Computed values

Q: What does r2SCAN+rVV10 give for TlIn2AcBr6 (R3)?
A: The in-plane (ab) electron effective mass is 1.7 mₑ and the effective electron mass in the c direction is 1.1 mₑ.

Task: estimate the r2SCAN+rVV10 result for Cs3La2CeS6 (C2/m).
Answer: E(VB) − E(VB−1) in the spin channel of the valence-band maximum 2.04 eV and energy distance to the opposite-spin VBM 2.02 eV

Task: estimate the r2SCAN+rVV10 result for BaZnBiAs (I4/mmm).
Answer: ΔHf -0.79 eV per atom

Task: estimate the HSE12 result for Nb2Ni2GeSi(010) surface (Pmc21) (14.2 Å thin film).
Answer: mean density of states in a window of roughly ±0.2 eV centred on EF 0.446 states/eV per atom